Computed values

Calculations on tetragonal Sr-Mg-Hf-Pt compound SrMgHfPt$_2$(100) surface (I$\bar{4}$m2, tetragonal) (4.3 Å film) with PBEsol yield a surface energy of 1.19 J/m².
Calculations on rhombohedral AuBiS$_2$ (gold bismuth sulfide) (R$\bar{3}$m, rhombohedral) (+1.5% biaxial strain in the (0001) plane, other dimensions held) with PET-OMat-S (machine-learned potential) yield a lowest optical phonon at the zone centre (negative if imaginary) of 36.79 cm⁻¹.
With r2SCAN, we obtain for rhombohedral Li-Pb compound Li$_8$Pb$_3$ (R$\bar{3}$m, rhombohedral) an interband ε2 (3 eV) of 20 and an interband ε2 (5 eV) of 4.5.
With r2SCAN with HSE06 band edges, we obtain for the Mn$_{Dy}$ defect in rhombohedral RbDyO$_2$ (rubidium dysprosium oxide) (R$\bar{3}$m, rhombohedral) a unpaired electrons outside 4f shells (charge +2) of 2, a unpaired electrons outside 4f shells (charge +1) of 3, a unpaired electrons outside 4f shells (charge 0) of 4 and a unpaired electrons outside 4f shells (charge -1) of 5.
Calculations on monoclinic NaLiFe$_2$Si$_4$O$_{12}$ (C2, monoclinic) with HSE06 yield a sizes of the largest moments within atomic spheres (Fe) of 4.04 μB and a sizes of the largest moments within atomic spheres (O) of 0.13 μB.
With r2SCAN, we obtain for Ag3GeSe2S2 (C2) an electrons per atom (filled shells, Ag 4d) of 9.8, a band centre from the Fermi level (filled shells, Ag 4d) of -3.45 eV, an electrons per atom (filled shells, Ge 4s) of 1.3, a band centre from the Fermi level (filled shells, Ge 4s) of -10.05 eV, an electrons per atom (filled shells, Ge 4p) of 2.2 and an electrons per atom (filled shells, Se 4p) of 4.6.
With r2SCAN+rVV10 shifted to the HSE06 gap, we obtain for FrEuCl3 (I4/mcm) an onset of direct absorption at 1 per μm of 3.32 eV, a calculated onset above band gap of 0.39 eV, an onset of direct absorption at 10 per μm of 4.38 eV, a direct absorption at 589 nm of 0.00 per μm and an efficiency of an ideal solar cell 0.5 μm thick by direct absorption of 2.2 %.
Calculations on NaMgIn(SO4)3 (R3c) with r2SCAN yield a formation energy of -1.86 eV per atom.